DFT results

Compound, Space group, Case, Method, Result
ScCoPd2, No. 123, "double counting: fixed, bands: pbesol, kelvin: 600", PBEsol+DMFT at 600 K with a fixed double counting, "magnetic ions' share of the states at the poorer edge of the gap by DMFT, taken as 0 if there is no gap or a wide band sets it 0.00 %"
CaCo5P3, No. 63, -, r²SCAN+DMFT at 600 K with a fixed double counting, "magnetic ions' share of the states at the poorer edge of the gap by DMFT, taken as 0 if there is no gap or a wide band sets it 0.00 %"
Fe4Co, I4/mmm, -, PBEsol+DMFT at 600 K with a fixed double counting, "magnetic ions' share of the states at the poorer edge of the gap by DMFT, taken as 0 if there is no gap or a wide band sets it 0.00 %; mean lasting moment of the Fe atoms by DMFT 1.98 μB"
MnBe, No. 221, -, PBEsol+DMFT at 600 K with a fixed double counting, "magnetic ions' share of the states at the poorer edge of the gap by DMFT, taken as 0 if there is no gap or a wide band sets it 0.00 %; mean lasting moment of the Mn atoms by DMFT 2.25 μB"
FeCo2Pd3, Cmmm, "double counting: fixed, bands: pbesol, kelvin: 600", PBEsol+DMFT at 600 K with a fixed double counting, "magnetic ions' share of the states at the poorer edge of the gap by DMFT, taken as 0 if there is no gap or a wide band sets it 0.00 %; mean lasting moment of the Fe atoms by DMFT 2.88 μB"
V2CoRuAs2, No. 11, "double counting: fixed, bands: pbesol, kelvin: 600", PBEsol+DMFT at 600 K with a fixed double counting, "magnetic ions' share of the states at the poorer edge of the gap by DMFT, taken as 0 if there is no gap or a wide band sets it 0.00 %"
La5CoGa2, No. 55, -, PBEsol+DMFT at 600 K with a fixed double counting, "magnetic ions' share of the states at the poorer edge of the gap by DMFT, taken as 0 if there is no gap or a wide band sets it 0.00 %"
Ba5Fe8Ru2As10, No. 87, "double counting: fixed, bands: r2scan, kelvin: 600", r²SCAN+DMFT at 600 K with a fixed double counting, "magnetic ions' share of the states at the poorer edge of the gap by DMFT, taken as 0 if there is no gap or a wide band sets it 0.00 %"
Co2Ni2PdAs, No. 63, "double counting: fixed, bands: r2scan, kelvin: 600", r²SCAN+DMFT at 600 K with a fixed double counting, "magnetic ions' share of the states at the poorer edge of the gap by DMFT, taken as 0 if there is no gap or a wide band sets it 0.00 %"
Ti11CrGa6, No. 162, -, PBEsol+DMFT at 600 K with a fixed double counting, "magnetic ions' share of the states at the poorer edge of the gap by DMFT, taken as 0 if there is no gap or a wide band sets it 0.00 %"
MoMnAs2, No. 31, -, r²SCAN+DMFT at 600 K with a fixed double counting, "magnetic ions' share of the states at the poorer edge of the gap by DMFT, taken as 0 if there is no gap or a wide band sets it 0.00 %; mean lasting moment of the Mn atoms by DMFT 2.76 μB"
Ti3NbMn6Al2, No. 156, "double counting: fixed, bands: pbesol, kelvin: 600", PBEsol+DMFT at 600 K with a fixed double counting, "magnetic ions' share of the states at the poorer edge of the gap by DMFT, taken as 0 if there is no gap or a wide band sets it 0.00 %"
YFe4Ge2, No. 58, -, PBEsol+DMFT at 600 K with a fixed double counting, "magnetic ions' share of the states at the poorer edge of the gap by DMFT, taken as 0 if there is no gap or a wide band sets it 0.00 %; mean lasting moment of the Fe atoms by DMFT 1.54 μB"
Fe3Ga3Ge2, No. 2, -, PBEsol+DMFT at 600 K with a fixed double counting, "magnetic ions' share of the states at the poorer edge of the gap by DMFT, taken as 0 if there is no gap or a wide band sets it 0.00 %; mean lasting moment of the Fe atoms by DMFT 0.88 μB"
HfMoC2, No. 160, -, r²SCAN+DMFT at 600 K with a fixed double counting, "magnetic ions' share of the states at the poorer edge of the gap by DMFT, taken as 0 if there is no gap or a wide band sets it 0.00 %"
Ni2Pd4Te, No. 123, "double counting: fixed, bands: r2scan, kelvin: 600", r²SCAN+DMFT at 600 K with a fixed double counting, "magnetic ions' share of the states at the poorer edge of the gap by DMFT, taken as 0 if there is no gap or a wide band sets it 0.00 %"